According to rev-vdW-DF2, rock-salt YTe in Fm-3m has a unit cell volume (8 atoms) of 233.2 Å³.
At the r2SCAN level, Ru2AlGa in P4/mmm shows a conventional cell volume (4 atoms) of 53.42 Å³ and a volume per atom of 13.36 Å³.
According to r2SCAN, DyRhCu in Imma has a cell volume of 201.0 Å³, a number of atoms in the cell of 12 and a volume per atom of 16.75 Å³.
At the PBEsol level, Cu4FeSi2S7 in C2 (remark: not the ground state) shows a volume of the unit cell of 479.7 Å³, a number of formula units Z of 2 and a volume per atom of 17.13 Å³.
According to PBEsol+SOC, LaCuGe in P-6m2 has a cell volume (3 atoms) of 63.75 Å³ and a volume per atom of 21.25 Å³.
According to r2SCAN, Ba3Ge2B6O16 in P-1 has a unit cell volume of 321.3 Å³ and a number of formula units Z of 1.
According to MACE-MPA-0 (machine-learned potential), In6GaB2Al3Sb12 in P1 has a unit cell volume (24 atoms) of 739.8 Å³ and a volume per atom of 30.82 Å³.
At the r2SCAN level, LaPt2Ge in Cmcm shows a unit cell volume (16 atoms) of 331.5 Å³ and a volume per atom of 20.72 Å³.
According to r²SCAN+rVV10, K3Sc3USe8 in R-3m has a volume of the unit cell (hexagonal axes) of 1255 Å³ and a number of atoms in the cell of 45.
At the HISS level, Sn2CdTeS2 in Cmcm shows a unit cell volume (24 atoms) of 641.9 Å³.
According to PBE, Hf2ZrGeO8 in C222 has a volume of the conventional unit cell of 322.5 Å³ and a number of atoms in the cell of 24.
According to PBEsol, wolframite-type ScTaO4 in P2/c has a unit cell volume of 138.5 Å³ and a number of formula units Z of 2.
At the r2SCAN level, GdMo2SiC in Cmcm shows a cell volume V of 326.2 Å³, a number of formula units Z of 4 and a volume per atom of 16.31 Å³.
At the r2SCAN level, CdAlSiN3 in P2_1 shows a volume of the unit cell (12 atoms) of 136.0 Å³.
According to r2SCAN, LiAg2VO4 in P2/c has a cell volume V (Z = 2) of 216.8 Å³.
According to r2SCAN, Ba3PdAu in C2/m has a unit cell volume (20 atoms) of 724.6 Å³ and a volume per atom of 36.23 Å³.
At the PBEsol level, MgMoSe4 in P2/c shows a volume of the conventional unit cell (12 atoms) of 273.5 Å³.
At the r2SCAN level, K2Sn2O5 in C2/m shows a cell volume (18 atoms) of 322.2 Å³.
At the r2SCAN level, LaVGe in P4/nmm shows a volume of the unit cell (6 atoms) of 135.7 Å³.
According to r2SCAN, CuAlSe2 in P3m1 has a conventional cell volume (4 atoms) of 87.52 Å³ and a volume per atom of 21.88 Å³.
At the PET-OMAD-S (machine-learned potential) level, BeCd3S4 in I-42m shows a unit cell volume (16 atoms) of 344.2 Å³.
According to PBEsol, In7NP3As3 in Imm2 has a volume of the unit cell of 695.0 Å³, a number of formula units Z of 2 and a volume per atom of 24.82 Å³.
According to vdW-DF3-opt2, La3Se4 in I-43d has a volume of the conventional unit cell of 733.9 Å³ and a number of formula units Z of 4.
According to SevenNet-l3i5 (machine-learned potential), GdPtAl4Ge2 in R-3m has a volume of the unit cell (hexagonal axes, 24 atoms) of 478.6 Å³ and a volume per atom of 19.94 Å³.
According to BLYP, rock-salt MgS in Fm-3m has a volume of the unit cell (8 atoms) of 148.0 Å³.
At the r2SCAN level, YScCu2Si2 in Imm2 shows a unit cell volume (Z = 4) of 416.2 Å³ and a volume per atom of 17.34 Å³.
According to r2SCAN, Pd5Ag7 in C2/m has a cell volume of 388.6 Å³, a number of atoms in the cell of 24 and a volume per atom of 16.19 Å³.
According to vdW-DF-cx, LiH in Fm-3m has a unit cell volume of 66.00 Å³ and a number of atoms in the cell of 8.
According to r2SCAN, Sr8Zr2Ta19Fe19Co2Sb21S8 in P3m1 has a unit cell volume of 1529 Å³ and a number of atoms in the cell of 79.
According to PBEsol, ZrCoBi in F-43m has a conventional cell volume of 232.1 Å³ and a number of atoms in the cell of 12.
At the GFN1-xTB (tight binding) level, Ga2Al2NAs3 in Pm shows a volume of the unit cell (8 atoms) of 159.8 Å³.
According to r2SCAN, ZrNiZn4 in R3m has a cell volume (hexagonal axes) of 263.2 Å³ and a number of atoms in the cell of 18.